First-principles data

Compound; Space group; Case; Theory; Remark; Result
Mg3SeS2; Immm; interstitial Mg; r2SCAN with HSE06 band edges; further charges may be stable; "unpaired electron count at charge +2 0.00; unpaired electron count at charge +1 1"
ordered Cd0.8Zn0.2S; R3m; missing Zn atom; r2SCAN with HSE06 band edges; further charges may be stable; "unpaired electron count at charge +2 0.00; unpaired electron count at charge 0 0.00; unpaired electron count at charge -1 1; unpaired electron count at charge -2 0.00"
Sr3As4; Fdd2; Ge at the As position, Wyck. 16b, frac. coords. 0.09 0.5 0.0; r2SCAN+rVV10 with HSE06 band edges; -; "unpaired electron count at charge +1 0.00; unpaired electron count at charge 0 1; unpaired electron count at charge -1 0.00"
barium magnesium carbonate; R-3c; Li at the Mg position; r2SCAN with HSE06 band edges; further charges may be stable; "unpaired electron count at charge 0 1; unpaired electron count at charge -1 0.00"
cubic scandium trifluoride; -; Ce at the Sc position; r2SCAN with HSE06 band edges; -; "unpaired electron count at charge +1 0.00; unpaired electron count at charge 0 1"
PtSiSb; Pbca; missing Sb atom; r2SCAN with HSE06 band edges; -; "unpaired electron count at charge +1 0.00; unpaired electron count at charge 0 1"
Zr3SiO8; I-42m; Nb at the Zr position, Wyck. 4d, x/a = 0, y/b = 0.5, z/c = 0.25; r2SCAN with HSE06 band edges; -; "unpaired electron count at charge +1 0.00; unpaired electron count at charge 0 1; unpaired electron count at charge -1 2"
low-temperature monoclinic bismuth(III) phosphate; -; N at the O position, 4e site (0.35, 0.6, 0.04); r2SCAN with HSE06 band edges; -; "unpaired electron count at charge +3 0.00; unpaired electron count at charge +2 1; unpaired electron count at charge +1 0.00; unpaired electron count at charge 0 1; unpaired electron count at charge -1 0.00"